| formula | symmetry | method | remark | result |
|---|---|---|---|---|
| Tl4Cs4Te4SeS | P-1, No. 2 | PET-OMAD-S (machine-learned potential) | - | cell volume V (14 atoms) 581.6 Å³; volume per atom 41.54 Å³ |
| AlWTi | Fmm2, No. 42 | PW91 | - | cell volume V 584.1 Å³; number of atoms in the cell 36 |
| In5Ga3N4As4 | R3m | PBEsol | - | cell volume V (hexagonal axes, 48 atoms) 935.4 Å³ |
| orthorhombic CoLa2O4 | - | PBE0 | - | cell volume V (28 atoms) 387.8 Å³; volume per atom 13.85 Å³ |
| Zn2HgCd2Se5 | R3m, No. 160 | PBEsol | - | cell volume V (hexagonal axes, 30 atoms) 776.7 Å³ |
| KO3Cl | Pnma | r2SCAN | - | cell volume V 337.3 Å³; number of formula units Z 4 |
| FrBrCl | C2/m | PET-MAD-S 1.6 (machine-learned potential) | - | cell volume V (12 atoms) 484.5 Å³ |
| CsTl2MnCl5 | I4/mcm | r2SCAN+U+rVV10 | - | cell volume V 1061 Å³; number of atoms in the cell 36 |
| Cs6At2Br3 | C2/m, No. 12 | r2SCAN+rVV10 | - | cell volume V (22 atoms) 1258 Å³ |
| TaGeC2 | P3m1, No. 156 | PET-OMat-S (machine-learned potential) | - | cell volume V 159.5 Å³; number of atoms in the cell 12 |
| Al6Cu2AgNi | P3m1, No. 156 | PBEsol | - | cell volume V 149.0 Å³; number of atoms in the cell 10; volume per atom 14.90 Å³ |
| orthorhombic perovskite TiMgO3 | - | r2SCAN | - | cell volume V 196.8 Å³; number of atoms in the cell 20; volume per atom 9.838 Å³ |
| Ga5P4Sb | Cm, No. 8 | MACE-MPA-0 (machine-learned potential) | - | cell volume V (20 atoms) 448.2 Å³ |
| ZnCd2SeTe2 | I-4m2, No. 119 | HSE06 | - | cell volume V 372.4 Å³; number of atoms in the cell 12 |
| PdUSb | P63/mmc, No. 194 | r2SCAN | doubtful: this method may have relaxed the cell to another structure than the given one | cell volume V 126.4 Å³; number of formula units Z 2 |
| Co3Ni4Cu | P4/mmm | r2SCAN | - | cell volume V (8 atoms) 85.60 Å³; volume per atom 10.70 Å³ |